2H-WTe2 in P63/mmc | r2SCAN+rVV10 | density of states effective mass for electrons: 1.5 mₑ | effective density of states at the conduction band edge at 300 K: 4.8e+19 per cm³ | energy separation to the next conduction band: 0.53 eV | hole effective mass: 0.69 mₑ | valence band DOS mass: 1.2 mₑ | effective density of states in the valence band at 300 K: 3.3e+19 per cm³
orthorhombic Sn2Co3 in Pnma | DFT (PBEsol) | total magnetic moment per atom: 0.00 μB/atom